Simulation summary

Task: estimate the r2SCAN result for Pd6PtAu5 (space group Cmmm).
Answer: electrons per atom (filled shells, Pd 4d) 9.4, band centre from the Fermi level (filled shells, Pd 4d) -2.14 eV, electrons per atom (filled shells, Pt 5d) 9.1, band centre from the Fermi level (filled shells, Pt 5d) -2.54 eV, electrons per atom (filled shells, Au 5d) 9.7 and band centre from the Fermi level (filled shells, Au 5d) -3.99 eV

Q: What does r2SCAN give for tetragonal Co4 Sc5 Sn1 (space group P4/mmm)?
A: The states at the Fermi level per eV per atom of its element (Sc 3d) is 0.28, the states at the Fermi level per eV per atom of its element (Co 3d) is 0.13, the states at the Fermi level per eV per atom of its element (Sn 5s) is 0.015 and the states at the Fermi level per eV per atom of its element (Sn 5p) is 0.19.